Formula	Space group	Theory	Remark	Result
GaAs (gallium arsenide)	P6$_3$/mmc	GFN1-xTB (tight binding)	-	unit-cell volume 79.24 Å³; number of formula units Z 2
SnGe$_3$Te$_4$	Cm	PBEsol	-	unit-cell volume 435.7 Å³; number of atoms in the cell 16; volume per atom 27.23 Å³
La$_3$B$_3$N	P$\bar{1}$	PBEsol	-	unit-cell volume 516.0 Å³; number of atoms in the cell 28
normal spinel magnesium orthostannate	Fd$\bar{3}$m	PBEsol	-	unit-cell volume (56 atoms) 631.7 Å³; volume per atom 11.28 Å³
Bi$_2$Sb$_4$As$_3$Se$_3$	P$\bar{1}$	HSE06	-	unit-cell volume 312.3 Å³; number of atoms in the cell 12; volume per atom 26.03 Å³
PbSnTe$_2$	Pmma	r2SCAN	-	unit-cell volume 273.9 Å³; number of formula units Z 2; volume per atom 34.23 Å³
periclase (magnesium oxide)	-	rSCAN	-	unit-cell volume 74.24 Å³; number of atoms in the cell 8; volume per atom 9.280 Å³
Sn$_2$Te$_5$	C2/m	PET-MAD-S 1.6 (machine-learned potential)	-	unit-cell volume 511.3 Å³; number of atoms in the cell 14
B2 TmZn	-	MACE-MPA-0 (machine-learned potential)	-	unit-cell volume 43.47 Å³; number of formula units Z 1
HfTiO$_4$ (hafnium titanate)	P$\bar{4}$m2	PBEsol	-	unit-cell volume (6 atoms) 61.76 Å³
CO$_2$ (carbon dioxide)	P4$_2$/mnm	HSE06+D3	doubtful: two programs disagree under rVV10	unit-cell volume 90.97 Å³; number of formula units Z 2
BaSrZr$_2$O$_6$	Pmm2	r2SCAN	-	unit-cell volume 145.7 Å³; number of atoms in the cell 10
Nb$_4$Ir$_4$Be$_3$Ga$_4$	P$\bar{4}$3m	r2SCAN	-	unit-cell volume 222.8 Å³; number of atoms in the cell 15
V$_5$Ga	Cmmm	r2SCAN	-	unit-cell volume 160.8 Å³; number of formula units Z 2
RuIr3	I4/mmm	LDA	-	unit-cell volume (Z = 2) 110.0 Å³
Hf$_3$Ti$_3$Ge$_2$Si	P$\bar{6}$2m	PBEsol	-	unit-cell volume (9 atoms) 154.0 Å³; volume per atom 17.11 Å³
Zn$_2$SSe	P3m1	r2SCAN	-	unit-cell volume 84.48 Å³; number of formula units Z 1
SnNi3Ge2	P6/mmm	HSE06	-	unit-cell volume 87.94 Å³; number of atoms in the cell 6
Y$_3$ScO$_6$	R3	PBEsol	-	unit-cell volume (hexagonal axes, Z = 3) 438.9 Å³
Ti$_3$Mo$_5$	Imm2	HSE06	-	unit-cell volume (16 atoms) 249.8 Å³; volume per atom 15.61 Å³
Pb$_3$C$_2$Ge	P3m1	PBEsol	-	unit-cell volume (6 atoms) 133.8 Å³
ZrSi$_6$	Cmcm	r2SCAN	-	unit-cell volume 2716 Å³; number of atoms in the cell 140
W$_2$GeSiO$_8$	I$\bar{4}$	r2SCAN	-	unit-cell volume (24 atoms) 245.4 Å³
BaRh$_2$Ge$_2$	I4/mmm	r2SCAN	-	unit-cell volume (Z = 2) 214.0 Å³
BaCdSn$_3$	I4mm	r2SCAN	-	unit-cell volume 309.9 Å³; number of formula units Z 2
CeIn$_3$	Pm$\bar{3}$m	r2SCANh	-	unit-cell volume 104.9 Å³; number of atoms in the cell 4; volume per atom 26.22 Å³
CuPt-type Ga$_2$AsSb	-	PET-MAD-S 1.6 (machine-learned potential)	-	unit-cell volume (hexagonal axes) 310.1 Å³; number of formula units Z 3
Sc$_3$Pd$_2$Sn$_4$	P$\bar{6}$	HISS+SOC	-	unit-cell volume (Z = 1) 189.2 Å³
ZrNF (zirconium nitride fluoride)	F$\bar{4}$3m	r2SCAN	-	unit-cell volume (12 atoms) 139.0 Å³
Mn2Au3Zn	Cmmm	r2SCAN	-	unit-cell volume 389.0 Å³; number of atoms in the cell 24
MnMoO4·H2O	C2/c	r2SCAN+U+rVV10	-	unit-cell volume (36 atoms) 439.9 Å³
CaScPd$_2$	P4/mmm	r2SCAN	-	unit-cell volume (Z = 1) 78.92 Å³